| crystal | symmetry | functional | result |
|---|---|---|---|
| Mn2 O5 Si1 | Pnnm | r²SCAN+U shifted to the HSE06 gap | refractive index n<sub>a</sub> at 589 nm 2.08; real part of the refractive index for E ∥ b at 589 nm 1.93; n<sub>c</sub>(589 nm) 2.00 |
| Ag5 Ba6 In1 | Immm | r2SCAN | E<sub>f</sub> -0.28 eV per atom |
| Al1 Ca1 Sn1 | Pnma | r2SCAN | number of 3p electrons per aluminum atom in filled states 2.3; centroid of the occupied Al 3p PDOS (E<sub>F</sub> = 0) -3.59 eV; number of 5s electrons per tin atom in filled states 1.4; centroid of the occupied Sn 5s PDOS (E<sub>F</sub> = 0) -7.92 eV; number of 5p electrons per tin atom in filled states 3.3; centroid of the occupied Sn 5p PDOS (E<sub>F</sub> = 0) -3.09 eV |
| Ge3 Ti4 V1(110) surface | I4/mcm | r2SCAN | work function φ 4.52 eV |
| film of LiBr(100) on GaAs(100), lattice match 2 | - | r²SCAN+rVV10 | interface separation energy 0.506 J m-2; minimum interfacial distance 2.73 Å; interface dipole potential -0.492 eV |
| V12AuAl3 | Pmmm | r2SCAN | DOS at the Fermi level 1.12 per eV per atom |
| film of MgSiAs<sub>2</sub>(110) on AgGaS<sub>2</sub>(110), lattice match 2 | - | r²SCAN+rVV10 | interface separation work (W<sub>sep</sub>) 0.82 J m-2; minimum distance across the interface 2.22 Å; interface dipole energy -0.27 eV |
| C6H13Cl3CoN2 | P21 | r²SCAN+rVV10 | n-type DOS effective mass 11 mₑ; effective density of states at the conduction band edge at 300 K 9.1e+20 per cm³; energy separation to the next conduction band of the same spin 0.00 eV; separation between the spin-up and spin-down conduction band minima 2.20 eV; m<sub>h</sub> 36 mₑ; m<sub>h</sub>* (DOS) 11 mₑ |
| Sr2LuSbO6 | C2/m | PBE0 | theoretical direct band gap 6.285 eV; 50th-percentile optical transition energy 11.71 eV |
| Co2 Fe1 Sc1 | R-3m | r2SCAN | saturation magnetization 1.04 T; spin polarization at the Fermi level -55 % |
| F4 O2 Rb2 W1 | C2/m | r2SCAN | n-type DOS effective mass 24 mₑ; effective density of states at the conduction band edge at 300 K 3e+21 per cm³; gap to the next-higher conduction band 1.50 eV; m<sub>h</sub> 31 mₑ; m<sub>h</sub>* (DOS) 23 mₑ; effective density of states in the valence band at 300 K 2.8e+21 per cm³ |
| MAX-phase Hf<sub>2</sub>GeC | - | r2SCAN | net magnetic moment μ 0.00 μB/atom |